When K3 Na1 Np2 Se6 (C2/m, no. 12) is calculated with r2SCAN+rVV10, the cell volume V is 702.5 Å³ and the number of formula units Z is 2.
We ran HSE06 on Cd1 S1 Te2 Zn2 (I4̄m2, no. 119) and found that its cell volume V (12 atoms) is 331.4 Å³.
We ran SCAN+rVV10 on Pb2HgS2Cl2 (C2/m) and found that its cell volume V is 395.8 Å³ and its number of formula units Z is 2.
When As1 Na1 S2 (P2₁/c, no. 14) is calculated with r²SCAN, the cell volume V is 378.4 Å³ and the number of atoms in the cell is 16.
When Sc5 Si3 (P6₃/mcm, no. 193) is calculated with r²SCAN, the cell volume V (16 atoms) is 314.2 Å³.
We ran PBEsol on C1 Ga2 Mn2 Y1 (P4/mmm, no. 123) and found that its cell volume V is 81.37 Å³, its number of atoms in the cell is 6 and its volume per atom is 13.56 Å³.
When AuSe (P63/mmc) is calculated with PBE+D4, the cell volume V (4 atoms) is 83.22 Å³ and the volume per atom is 20.81 Å³.
We ran r²SCAN on B2 C1 Gd1 (I4₁/amd, no. 141) and found that its cell volume V is 185.3 Å³, its number of formula units Z is 4 and its volume per atom is 11.58 Å³.
We ran r2SCAN+rVV10 on divanadium pentoxide (Pnma, no. 62) and found that its cell volume V is 346.6 Å³ and its number of formula units Z is 4.
When Cl1 In1 Sc2 Se4 (C2/m, no. 12) is calculated with PET-OMat-S (machine-learned potential), the cell volume V (Z = 2) is 360.0 Å³ and the volume per atom is 22.50 Å³.
When C2 Sc1 W1 (P6₃/mmc, no. 194) is calculated with r²SCAN, the cell volume V (Z = 2) is 88.56 Å³ and the volume per atom is 11.07 Å³.
When Y4Be4Al3Si (P-6m2) is calculated with r²SCAN, the cell volume V (12 atoms) is 226.2 Å³.
When As1 O6 V2 (P2₁2₁2₁, no. 19) is calculated with r2SCAN+U, the cell volume V is 398.5 Å³, the number of atoms in the cell is 36 and the volume per atom is 11.07 Å³.
When C5 Mo3 Ti1 W1 (Amm2, no. 38) is calculated with PBEsol, the cell volume V is 205.4 Å³ and the number of atoms in the cell is 20.
We ran r²SCAN on Al1 Ta5 W4 (P4/mmm, no. 123) and found that its cell volume V is 167.9 Å³ and its number of atoms in the cell is 10.
When Ge4 S1 Se7 (C2, no. 5) is calculated with PBE, the cell volume V is 699.3 Å³, the number of formula units Z is 2 and the volume per atom is 29.14 Å³.
We ran SevenNet-0 (machine-learned potential) on GaF3 (R-3c) and found that its cell volume V (hexagonal axes) is 301.1 Å³ and its number of formula units Z is 6.
We ran PBEsol on Cd5 O1 Se4 (I4̄m2, no. 119) and found that its cell volume V is 504.4 Å³, its number of formula units Z is 2 and its volume per atom is 25.22 Å³.
When lanthanum oxytelluride (I4/mmm, no. 139) is calculated with r²SCAN, the cell volume V is 224.6 Å³ and the number of formula units Z is 2.
We ran r²SCAN on Hf2ZrO (Cmmm) and found that its cell volume V (8 atoms) is 138.6 Å³ and its volume per atom is 17.32 Å³.
We ran r2SCAN+rVV10 on Br8 H2 K1 Ru1 (C2/m, no. 12) and found that its cell volume V (Z = 2) is 669.1 Å³ and its volume per atom is 27.88 Å³.
When CaAu8Zn2 (C2/m) is calculated with r²SCAN, the cell volume V (22 atoms) is 389.8 Å³.
When Ti2Rh5Cu2Al5 (P4mm) is calculated with SevenNet-0 (machine-learned potential), the cell volume V is 193.9 Å³ and the number of atoms in the cell is 14.
We ran r2SCAN+rVV10 on As4 Ba3 In2 (C2/c, no. 15) and found that its cell volume V (Z = 4) is 1154 Å³.